[r²SCAN+rVV10] orthorhombic AgO (Cccm): unit cell volume (Z = 4) = 110.6 Å³
[LDA] CrFeCoAg (F-43m) (remark: doubtful): cell volume (16 atoms) = 195.7 Å³
[r²SCAN+D4] trigonal HfMoO₄(TeO₃) (P3): cell volume (Z = 1) = 182.8 Å³
[HSE06] orthorhombic Ga₃AlPAs₃ (Amm2): volume of the conventional unit cell = 356.6 Å³, number of atoms in the cell = 16